Simulation summary

We ran DFT-r2SCAN on K2CeTeO6 (Fm-3m) and found that its rate of change of the band gap with pressure is 43.5 meV/GPa, its calculated hydrostatic deformation potential of the gap (dE_g/dlnV) is -6.04 eV, its calculated V(∂Eg^dir/∂V) is -6.04 eV and its modulus of hydrostatic compression is 139 GPa.